Computed values

Within G0W0@r2SCAN, berlinite (aluminium orthophosphate) [No. 152] is found to have a calculated direct–fundamental quasiparticle gap difference (G₀W₀, electron–hole interaction neglected) of 0.09 eV.
Within G0W0@r2SCAN, tetragonal double perovskite Sr2CdWO6 [No. 87] is found to have a calculated direct–fundamental quasiparticle gap difference (G₀W₀, electron–hole interaction neglected) of 0.00 eV.